{"compound": "Sc3Rh2", "system": "(0001) film, about 11 Å thick, with Lu for the outermost Sc", "method": "LDA", "DOS near EF (about ±0.2 eV) [states/eV per atom]": 0.716}
{"compound": "SnBiO4", "space_group": "I-4m2", "method": "LDA", "DOS near EF (about ±0.2 eV) [states/eV per atom]": 0.282}